First-principles data

Q: What does DFT (r2SCAN) give for YMg11Al (C2/m)?
A: The bulk modulus is 44 GPa.

Task: estimate the hybrid DFT (HSE06) result for oxygen-site carbon complexed with a missing oxygen atom in m-zirconia (remark: C_O–v_O(+8) is lower with its parts further apart; the host may rearrange around C_O–v_O(+8); C_O–v_O(+8) may not be converged; C_O–v_O(+6) may not be converged).
Answer: transition level above valence band (+8/+6) 1.48 eV and transition level below conduction band (+8/+6) 3.73 eV

Q: What does DFT (r2SCAN) give for Nb2ZnAl3 (P63/mmc)?
A: The states at the Fermi level is 0.29 per eV per atom.

Task: estimate the DFT (PBEsol) result for TaNb2O6 (P4_2/mnm).
Answer: energy of formation -2.64 eV per atom